Computed values

r2SCAN run on Cu1 Si1 Ti1 [Pnma] finished: λ = 0.27, relative contribution of the three lowest phonon branches to λ = 15 %, superconducting transition temperature = 0.00 K, Tc (anisotropic) = 0.00 K, renormalized Sommerfeld coefficient γ0(1 + λep) = 5.1 mJ/(K² mol of formula units), spin-summed density of states at the Fermi energy = 0.57 per eV per atom
r2SCAN run on In1 Mg2 Zn2 [Cmmm] finished: resistivity–mean free path product along the worst axis = 10.0 ×10⁻¹⁶ Ω m²
r2SCAN run on Au1 Co1 Ta2 [P4mm] finished: ⟨V_Bader⟩(Ta) = 15.4 Å³, ⟨V_Bader⟩(Co) = 13.2 Å³, ⟨V_Bader⟩(Au) = 19.7 Å³
r2SCAN run on Mn3 Rh2 Se8 [C2/m] finished: elastic modulus c44 = 14.9 GPa, elastic modulus c55 = 14.9 GPa, elastic modulus c66 = 41.1 GPa, elastic modulus c15 = 0.3 GPa, elastic modulus c25 = 5.2 GPa, elastic modulus c35 = 1.7 GPa
r2SCAN run on C2 Hf4 Se1 Te1 [R3m], 2 + 2 superlattice finished: N(E) within ~0.4 eV of EF = 0.154 states/eV per atom
r2SCAN run on As4 Si1 Sn1 Zn2 [I-42m], at 600 K finished: phonon frequency at 50% of cumulative κ_lat (grain size 100 nm) = 59 cm-1, phonon frequency at 90% of cumulative κ_lat (grain size 100 nm) = 138 cm-1
rMS-RPBEl run on In1 Zn2 [C2/m] finished: N(E) within ~0.2 eV of EF = 0.286 states/eV per atom
r²SCAN+rVV10 run on As2 Ti5 [C2/m] finished: average volume per atom = 16 Å³/atom
r²SCAN + spin-orbit coupling run on As2 Cs2 Si1 [Ibam], electrons finished: highest power factor normalised by the relaxation time at 300 K = 26 ×10¹⁰ W/(m K² s), highest power factor normalised by the relaxation time at 600 K = 48 ×10¹⁰ W/(m K² s), highest power factor normalised by the relaxation time at 900 K = 61 ×10¹⁰ W/(m K² s)
r2SCAN run on L21 Co2VGa finished: D(EF) = 0.28 per eV per atom
r2SCAN run on K3 Nd1 O8 V2 [P2_1/m], (10-1) face, top layer KO3, then KV (remark: 4f levels left out) finished: energy of filled surface states above the top of the valence band = 0.17 eV, mean of the two principal surface stresses (tension positive) = 0.7 N/m
r2SCAN run on Co1 Ge1 Nb4 [P4/mcc] finished: CIELAB lightness L* = 80, CIE a* = 1, CIE 1976 b* coordinate = 2, C* (CIELAB color) = 2
r2SCAN run on BaLa2Sc2O7 [P42/mnm], at 600 K finished: κL along a in a single 100 nm grain = 1.9 W/(m K), κL along b in a single 100 nm grain = 1.9 W/(m K), intragranular κ_lat along the c axis (grain size 100 nm) = 1.8 W/(m K)
PET-MAD-S 1.6+D3(BJ) (machine-learned potential) run on P1 S1 [C2/c], at 3 GPa finished: lowest optical-branch frequency at the BZ center (negative for an imaginary mode) = 10.84 cm-1
HSE06 + spin-orbit coupling run on Sr2MgSbAs [Cmc21] finished: thermoelectric power of the undoped crystal at 900 K = -292 μV/K
r2SCAN run on O4 Rh1 Sb1 [I4_1md] (remark: signs depend on the cell's orientation) finished: NLO coefficient d33 = -62.4 pm/V, NLO coefficient d31 = -32.9 pm/V